WMo2Se2S4 (P3m1) by r2SCAN+SOC (remark: The undoped crystal's own electrons and holes change the coefficient by 10 μV/K or more up to 10¹⁹ per cm³ at 900 K, and the second set's often at heavier doping and lower temperature too. Those values hang on the gap, and on giving electrons and holes the same relaxation time. r2SCAN usually makes a gap too narrow. HSE06 gives these bands a gap of 1.08 eV) => a-axis Seebeck coefficient α_a (undoped, T = 600 K) -217 μV K⁻¹, a-axis Seebeck coefficient α_a (undoped, T = 900 K) -141 μV K⁻¹
Pd2ZrSb (palladium zirconium antimonide) (P63/mmc) by r²SCAN => plasma frequency 3.57 eV, root mean square (RMS) electron velocity on the Fermi surface 3.88 ×10⁵ m/s, ρλ 17.1 ×10⁻¹⁶ Ω m², lowest Drude plasma frequency 1.97 eV, max. plasma freq. 4.15 eV, resistivity–mean free path product along the best axis 13.1 ×10⁻¹⁶ Ω m²
MgGaAlTe2Se2 (P1), holes by r2SCAN+SOC => peak τ-scaled power factor σS²/τ at 300 K 15 ×10¹⁰ W/(m K² s), peak τ-scaled power factor σS²/τ at 600 K 30 ×10¹⁰ W/(m K² s), peak τ-scaled power factor σS²/τ at 900 K 37 ×10¹⁰ W/(m K² s)
β-TaON, H_i, growth conditions most conducive to defect formation by r2SCAN with HSE06 band edges => ΔH_f (E_F = E_VBM + E_g/2) 0.92 eV
a-Ta0.7La0.3O2.2 on a GaN substrate by r2SCAN with hybrid band edges (remark: a learned potential made the glass) => valence-band offset ΔE_v (barrier for holes) 0.978 eV
NaIO3 (Pnma), electrons in the conduction band by HSE06+SOC => thermopower S with 1e+18 carriers/cm³ at 600 K -693 μV K⁻¹, thermopower S with 1e+19 carriers/cm³ at 600 K -495 μV K⁻¹, thermopower S with 1e+20 carriers/cm³ at 600 K -300 μV K⁻¹, thermopower S with 1e+21 carriers/cm³ at 600 K -124 μV K⁻¹
C8H18N3S3V (P21) by r2SCAN+rVV10 => elastic modulus c44 6.9 GPa, elastic modulus c55 13.5 GPa, elastic modulus c66 2.6 GPa, elastic modulus c15 0.8 GPa, elastic modulus c25 0.1 GPa, elastic modulus c35 3.6 GPa
Sc-Ru-Al compound Sc2RuAl (P4/mmm) by r²SCAN => 3d orbital population per Sc atom (occupied states) 1.8, centre of gravity of the occupied Sc 3d states with respect to the Fermi energy -1.89 eV, 4d orbital population per Ru atom (occupied states) 7.5, centre of gravity of the occupied Ru 4d states with respect to the Fermi energy -2.08 eV, 3p orbital population per Al atom (occupied states) 2.5, centre of gravity of the occupied Al 3p states with respect to the Fermi energy -2.28 eV
Cs2HoTmSe4 (cesium holmium thulium selenide) (P2/m) by r2SCAN+rVV10 => 5p orbital population per Cs atom (occupied states) 6.0, centroid of the occupied Cs 5p PDOS (E_VBM = 0) -8.41 eV, 5d orbital population per Ho atom (occupied states) 1.8, 5d orbital population per Tm atom (occupied states) 1.8, 4p orbital population per Se atom (occupied states) 4.9, centroid of the occupied Se 4p PDOS (E_VBM = 0) -1.58 eV
Sc3Ga2Al2N7 (scandium gallium aluminum nitride) (R3m) by r2SCAN+D3(BJ)-ATM => electron effective mass m* 0.45 m_e
Y2TeO6 (P212121), 600 K by r²SCAN => 50% thermal conductivity accumulation frequency 59 cm-1, 90% thermal conductivity accumulation frequency 127 cm-1
Ni (111) on top of Y2Si2O7 (110) by r2SCAN+rVV10 (remark: this method failed a lab check: a work of adhesion's change between two substrates) => work of interfacial separation per unit area 1.21 J/m², work of adhesion (capped at twice the metal surface energy) 1.21 J/m², contact angle 121 deg